DFT results

Formula & Space group & Functional & Result \\
\hline
barium strontium cobalt nitride (Ba$_4$SrCo$_2$N$_4$) & P2$_1$/c, No. 14 & r²SCAN & unit cell volume 1052 Å³; number of formula units Z 4; volume per atom 23.90 Å³ \\
Ba2Sr2CuAgSb2 & P-4m2 & PET-OMat-S+D3(BJ) (machine-learned potential) & unit cell volume (8 atoms) 256.4 Å³ \\
Ga$_4$B$_3$As$_7$ & R3m, No. 160 & r2SCAN+D3(BJ)-ATM & unit cell volume (hexagonal axes, 42 atoms) 781.9 Å³; volume per atom 18.62 Å³ \\
magnesium vanadium oxide (Mg$_2$VO$_4$) & C2/m, No. 12 & GGA-PBEsol & conventional cell volume (Z = 2) 158.7 Å³ \\
Au2AlBSe4 & I-4 & GGA-PBEsol & conventional cell volume 338.0 Å³; number of atoms in the cell 16; volume per atom 21.12 Å³ \\
CaLaAgSeTe$_2$ & Cmcm, No. 63 & HSE & volume of the unit cell 708.3 Å³; number of formula units Z 4 \\
CsZn2(BO3)Cl2 & R32 & HSE & volume of the unit cell (hexagonal axes) 631.5 Å³; number of atoms in the cell 27 \\
CaScB4C2 & Immm & r²SCAN & volume of the conventional unit cell 173.6 Å³; number of formula units Z 2 \\
cerium iridium silicide (Ce$_2$Ir$_{12}$Si$_7$) & P$\bar{6}$, No. 174 & r²SCAN & cell volume 317.9 Å³; number of formula units Z 1 \\
T1-Mo$_5$Si$_3$ & - & MS2 & volume of the unit cell (32 atoms) 452.2 Å³ \\
zirconium silver germanide (ZrAgGe$_2$) & P4/nmm, No. 129 & PET-OMat-S (machine-learned potential) & unit cell volume 147.1 Å³; number of formula units Z 2 \\
Hf-Ir-In compound HfIrIn$_5$ & P4/mmm, No. 123 & r²SCAN & volume of the conventional unit cell (7 atoms) 151.9 Å³ \\
potassium aluminum sulfide (KAlS$_2$) & I$\bar{4}$2d, No. 122 & DFT-LDA & volume of the unit cell 373.3 Å³; number of formula units Z 4 \\
ReFeSi & Pm & r²SCAN & cell volume V (Z = 4) 153.7 Å³ \\
titanium tungsten silicide (TiW$_5$Si$_4$) & P4/mmm, No. 123 & GGA-PBEsol & cell volume 143.1 Å³; number of atoms in the cell 10 \\
titanium sulfide (TiS$_2$) & P$\bar{3}$m1, No. 164 & PBE+D3(BJ) & volume of the conventional unit cell 53.88 Å³; number of formula units Z 1 \\
indium aluminum nitride (InAlN$_2$) & P3m1, No. 156 & PBE+rVV10L & volume of the unit cell 52.61 Å³; number of atoms in the cell 4 \\
barium strontium magnesium antimonide (BaSr$_3$Mg$_2$Sb$_4$) & Cm, No. 8 & r²SCAN & cell volume V 712.3 Å³; number of atoms in the cell 20 \\
calcium tin fluoride (CaSnF$_6$) & R$\bar{3}$, No. 148 & r²SCAN & volume of the conventional unit cell (hexagonal axes, Z = 3) 410.4 Å³ \\
Sc-Nb-Ni compound ScNb$_2$Ni$_9$ & P4/mmm, No. 123 & r²SCAN & conventional cell volume 146.3 Å³; number of atoms in the cell 12 \\
B2 CoFe & - & GGA-PBEsol & unit cell volume 22.19 Å³; number of formula units Z 1 \\
Ba-Sr-Zn compound Ba$_3$Sr$_3$Zn$_2$ & Immm, No. 71 & GGA-PBEsol & volume of the conventional unit cell 670.4 Å³; number of formula units Z 2; volume per atom 41.90 Å³ \\
CdCN$_2$ & R$\bar{3}$m, No. 166 & BLYP & unit cell volume (hexagonal axes, 12 atoms) 171.5 Å³ \\
Zn$_2$Ni$_2$O$_3$(O$_2$) & R$\bar{3}$m, No. 166 & r2SCAN+U & cell volume (hexagonal axes, Z = 3) 258.9 Å³ \\